{"compound": "SnGeSi₂O₈", "space_group": "C2", "method": "SevenNet-0+D3(BJ) (machine-learned potential)", "volume of the conventional unit cell [Å³]": 355.0, "number of atoms in the cell": 24}
{"compound": "Zr₇Cr", "space_group": "Cmmm", "method": "DFT-PBEsol", "volume of the conventional unit cell [Å³]": 331.5, "number of formula units Z": 2}
{"compound": "BaAlGe", "space_group": "P-6m2", "method": "DFT-r2SCAN", "volume of the conventional unit cell [Å³]": 85.29, "number of formula units Z": 1, "volume per atom [Å³]": 28.43}
{"compound": "SCl₅F", "space_group": "P4̄3m", "method": "r2SCAN+D4", "volume of the conventional unit cell (Z = 4) [Å³]": 807.5, "volume per atom [Å³]": 28.84}
{"compound": "LaLi5F8", "space_group": "I-4m2", "method": "r2SCAN+SOC", "volume of the conventional unit cell [Å³]": 307.8, "number of atoms in the cell": 28, "volume per atom [Å³]": 10.99}
{"compound": "RhSi", "space_group": "P2₁/c", "method": "HSE06+D3", "volume of the conventional unit cell [Å³]": 98.88, "number of atoms in the cell": 8}
{"compound": "Sc₅Nb₂O₁₂", "space_group": "C2/m", "method": "BEEF-vdW", "volume of the conventional unit cell (38 atoms) [Å³]": 454.6}
{"compound": "LuHfHO₃", "space_group": "R3m", "method": "DFT-r2SCAN", "volume of the conventional unit cell (hexagonal axes) [Å³]": 199.3, "number of formula units Z": 3}
{"compound": "PdFeO₂", "space_group": "R3̄m", "method": "DFT-PBEsol", "remark": "doubtful", "volume of the conventional unit cell (hexagonal axes) [Å³]": 121.9, "number of atoms in the cell": 12, "volume per atom [Å³]": 10.16}
{"compound": "HfSe2", "space_group": "R-3m", "method": "rVV10", "volume of the conventional unit cell (hexagonal axes) [Å³]": 237.7, "number of formula units Z": 3}
{"compound": "Cu₅S₃Se₂", "space_group": "R3m", "method": "DFT-PBE", "volume of the conventional unit cell (hexagonal axes, 30 atoms) [Å³]": 568.1}
{"compound": "MgCdZn₃O₅", "space_group": "R3m", "method": "SevenNet-l3i5+D3(BJ) (machine-learned potential)", "volume of the conventional unit cell (hexagonal axes) [Å³]": 387.3, "number of atoms in the cell": 30}
{"compound": "Li6BiAs", "space_group": "P4/mmm", "method": "MACE-MPA-0 (machine-learned potential)", "volume of the conventional unit cell (8 atoms) [Å³]": 132.7}
{"compound": "Tl₂SnH₅F", "space_group": "I4mm", "method": "DFT-r2SCAN", "volume of the conventional unit cell (18 atoms) [Å³]": 292.1}
{"compound": "ZrTaSi₄", "space_group": "C2/m", "method": "SevenNet-0 (machine-learned potential)", "volume of the conventional unit cell (Z = 4) [Å³]": 380.9}
{"compound": "Sc₄FeZn₃", "space_group": "P4/mmm", "method": "MACE-MPA-0 (machine-learned potential)", "volume of the conventional unit cell (Z = 1) [Å³]": 142.1}
{"compound": "Fe₂SiSe", "space_group": "Cmcm", "method": "DFT-PBEsol", "volume of the conventional unit cell [Å³]": 209.2, "number of formula units Z": 4, "volume per atom [Å³]": 13.08}
{"compound": "Li5BrO6", "space_group": "C2/m", "method": "DFT-r2SCAN", "volume of the conventional unit cell [Å³]": 201.8, "number of formula units Z": 2, "volume per atom [Å³]": 8.410}
{"compound": "AlCu", "space_group": "P4/nmm", "method": "RPBE", "volume of the conventional unit cell (4 atoms) [Å³]": 56.70, "volume per atom [Å³]": 14.17}
{"compound": "chalcopyrite CdSnAs2", "space_group": "I-42d", "method": "DFT-r2SCAN", "volume of the conventional unit cell (Z = 4) [Å³]": 454.4}
{"compound": "Sr₂Ni₆Au₃", "space_group": "R3̄c", "method": "DFT-PBE", "volume of the conventional unit cell (hexagonal axes, Z = 6) [Å³]": 1164}
{"compound": "YSb₃Te₆", "space_group": "P2₁/m", "method": "r2SCAN+rVV10", "volume of the conventional unit cell [Å³]": 666.0, "number of atoms in the cell": 20}
{"compound": "LiInVCl₆", "space_group": "P3̄1c", "method": "r2SCAN+U", "volume of the conventional unit cell (18 atoms) [Å³]": 408.6, "volume per atom [Å³]": 22.70}
{"compound": "Sc₂Re", "space_group": "I4/mmm", "method": "DFT-r2SCAN", "volume of the conventional unit cell [Å³]": 122.1, "number of atoms in the cell": 6}